| Compound | Symmetry | System | Method | Result |
|---|---|---|---|---|
| Be2 F8 Pu1 Tl1 | R-3, no. 148 | - | HSE | computed E_g 3.79 eV |
| Ca2 Ir4 Mg1 P3 | P-4m2, no. 115 | - | r²SCAN | interband part of Im ε(ω) at a photon energy of 3 eV 12; interband part of Im ε(ω) at a photon energy of 5 eV 6.4 |
| SrGaAlSe4 | P4/nbm | at 600 K | r²SCAN+rVV10 | median speed of heat-carrying phonons along the highest-κ direction 1.7 km/s; median lifetime of phonons carrying heat along the best-conducting direction 5.3 ps |
| Ca1 Sc2 Te4 | P2/m, no. 10 | - | r²SCAN+rVV10 | magnetic moment 0.00 μB per atom |